DFT results

[DFT (r2SCAN)] NiInC [Pm]: theoretical density = 6.94 g/cm³, ΔE vs. competing phases = 71 meV atom⁻¹
[r2SCAN+U] CrAcO4 [P21/c, #14]: theoretical density = 6.45 g/cm³, ΔE vs. competing phases = -31 meV atom⁻¹
[r2SCAN+rVV10] non-crystalline Ge13Sb54Te33 (remark: a learned potential made the glass): mass per unit volume = 5.94 g/cm³
[DFT (r2SCAN)] Cu7Li5 [C2/m, #12]: theoretical density = 5.46 g/cm³, ΔE vs. competing phases = 62 meV atom⁻¹, E_coh = 2.90 eV per atom, total DOS at the Fermi energy = 0.30 per eV per atom
[DFT (r2SCAN)] IrRh5As3 [Imm2, #44]: theoretical density = 11.15 g/cm³, ΔE vs. competing phases = 38 meV atom⁻¹, E_coh = 5.22 eV per atom, total DOS at the Fermi energy = 0.31 per eV per atom
[r2SCAN+rVV10] Zn2Mg4As2Te3 [R-3m, #166]: theoretical density = 5.08 g/cm³, ΔE vs. competing phases = 20 meV atom⁻¹, E_coh = 2.94 eV per atom
[r2SCAN+rVV10] La2SbTe3 [P-4m2]: theoretical density = 6.89 g/cm³, ΔE vs. competing phases = -4 meV atom⁻¹, E_coh = 4.70 eV per atom, total DOS at the Fermi energy = 0.14 per eV per atom
[r2SCAN+U] MnCu2SiO4 [I-42m, #121]: theoretical density = 4.92 g/cm³, ΔE vs. competing phases = 110 meV atom⁻¹
[DFT (r2SCAN)] PdCo2Sc6 [Immm, #71]: theoretical density = 4.78 g/cm³
[r2SCAN+rVV10] amorphous Al51La33Ta16 oxide (remark: a learned potential made the glass): density (d) = 5.361 g/cm³, Young modulus = 99.347 GPa, average cation coordination = 5.535, average bond length = 2.139 Å, formation energy relative to the pure elements = -3.403 eV per atom
[r2SCAN+rVV10] BiCsO2 [C2/c, #15]: theoretical density = 6.63 g/cm³, ΔE vs. competing phases = -12 meV atom⁻¹, E_coh = 3.76 eV per atom
[DFT (r2SCAN)] InTiSrSi2 [Pmn21, #31]: theoretical density = 4.21 g/cm³, ΔE vs. competing phases = 305 meV atom⁻¹, E_coh = 3.97 eV per atom, total DOS at the Fermi energy = 0.59 per eV per atom
[DFT (r2SCAN)] HgAg4I6 [Cc, #9]: theoretical density = 5.68 g/cm³, ΔE vs. competing phases = 12 meV atom⁻¹, E_coh = 2.09 eV per atom
[optB86b-vdW] RuNOF3 [Aea2, #41]: theoretical density = 3.83 g/cm³, ΔE vs. competing phases = 30 meV atom⁻¹
[DFT (r2SCAN)] BiCaLi [Pnma, #62]: theoretical density = 5.44 g/cm³, ΔE vs. competing phases = -79 meV atom⁻¹, E_coh = 2.95 eV per atom
[r2SCAN+rVV10] non-crystalline Ge26Sb29Te24Se21 (remark: a learned potential made the glass): mass per unit volume = 5.48 g/cm³
[r2SCAN+rVV10] Cs2PrTe2I [P-3m1]: theoretical density = 4.82 g/cm³, ΔE vs. competing phases = 38 meV atom⁻¹
[DFT (r2SCAN)] InBaAs [P4/nmm, #129]: theoretical density = 5.13 g/cm³, ΔE vs. competing phases = 121 meV atom⁻¹, E_coh = 3.33 eV per atom, total DOS at the Fermi energy = 0.22 per eV per atom
[r2SCAN+rVV10] amorphous Si61Bi39 oxide (remark: a learned potential made the glass): mass per unit volume = 4.99 g/cm³
[DFT (r2SCAN)] Os7U4B6 [Im-3m, #229]: theoretical density = 16.63 g/cm³, ΔE vs. competing phases = 196 meV atom⁻¹, E_coh = 7.04 eV per atom, total DOS at the Fermi energy = 0.36 per eV per atom
[DFT (r2SCAN)] IrLaSiO [P4/nmm, #129]: theoretical density = 8.59 g/cm³, ΔE vs. competing phases = 33 meV atom⁻¹, E_coh = 6.75 eV per atom, total DOS at the Fermi energy = 0.33 per eV per atom
[r2SCAN+rVV10] Al38MgSiSb40 [P-42m, #111]: theoretical density = 4.22 g/cm³, E_coh = 3.47 eV per atom, total DOS at the Fermi energy = 0.109 per eV per atom
[DFT (r2SCAN)] AlZnAgO3 [C2/m, #12]: theoretical density = 5.96 g/cm³, ΔE vs. competing phases = 66 meV atom⁻¹, E_coh = 4.68 eV per atom
[DFT (r2SCAN)] Ru2Ba5O10 [P63/mmc, #194]: theoretical density = 6.31 g/cm³, ΔE vs. competing phases = 9 meV atom⁻¹, E_coh = 5.36 eV per atom
[DFT (r2SCAN)] LaCo4B [P6/mmm]: theoretical density = 8.20 g/cm³, ΔE vs. competing phases = 96 meV atom⁻¹, E_coh = 4.94 eV per atom, total DOS at the Fermi energy = 0.56 per eV per atom
[a learned potential] non-crystalline La0.51Si0.49O1.004N0.494: mass per unit volume = 4.882 g/cm³, atomic number density = 68.26 atoms/nm³, mean coordination of the cations = 5.597
[DFT (r2SCAN)] Sn7InZr4 [I-4m2, #119]: theoretical density = 7.90 g/cm³, ΔE vs. competing phases = 0 meV atom⁻¹, E_coh = 4.43 eV per atom, total DOS at the Fermi energy = 0.20 per eV per atom
[r2SCAN+rVV10] AlYTe3 [Ama2, #40] (remark: elastically unstable): theoretical density = 4.58 g/cm³
[r2SCAN+U] NbCeO4 [I41/a, #88] (remark: elastically unstable): theoretical density = 5.94 g/cm³
[DFT (r2SCAN)] Ba2GeP2 [P21/c, #14]: theoretical density = 4.53 g/cm³, ΔE vs. competing phases = -26 meV atom⁻¹, E_coh = 4.00 eV per atom
[DFT (r2SCAN)] AlZnAsTe [Pmn21, #31]: theoretical density = 4.80 g/cm³, ΔE vs. competing phases = 47 meV atom⁻¹, E_coh = 3.10 eV per atom
[r2SCAN+rVV10] TaBSe [R-3m]: theoretical density = 9.97 g/cm³, ΔE vs. competing phases = -36 meV atom⁻¹, E_coh = 6.66 eV per atom, total DOS at the Fermi energy = 0.16 per eV per atom